We ran HSE06 on Sr3V(BO3)3 [R-3] and found that its sizes of the largest moments within atomic spheres (V) is 1.61 μB.

We ran HSE06 on NaFeMo2O8 [C2/c] and found that its sizes of the largest moments within atomic spheres (Fe) is 4.06 μB.

We ran HSE06 on Ac2LiO6W [P21/c] and found that its sizes of the largest moments within atomic spheres (W) is 0.40 μB.

When NbRuAs [P-62m] is calculated with HSE06, the sizes of the largest moments within atomic spheres (Nb) is 0.22 μB and the sizes of the largest moments within atomic spheres (Ru) is 0.17 μB.

We ran HSE06 on CaFeCmHfO6 [F-43m] and found that its sizes of the largest moments within atomic spheres (Cm) is 6.79 μB and its sizes of the largest moments within atomic spheres (Fe) is 4.02 μB.

When Cr2O6SnZn [R3] is calculated with HSE06, the sizes of the largest moments within atomic spheres (Cr) is 2.48 μB.

When AgBaCa2F8 [P-1] is calculated with HSE06, the sizes of the largest moments within atomic spheres (Ag) is 0.62 μB.

We ran HSE06 on Ag2CaF8Zn [P-1] and found that its sizes of the largest moments within atomic spheres (Ag) is 0.63 μB.